{"formula": "Zr2La2S7", "sg": "Fd-3m, no. 227", "xc": "GGA-PBEsol", "conventional cell volume [Å³]": 2117, "number of atoms in the cell": 88}
{"formula": "PbSnGe2Si2", "sg": "P-1, no. 2", "xc": "HSE06", "unit cell volume (12 atoms) [Å³]": 313.2}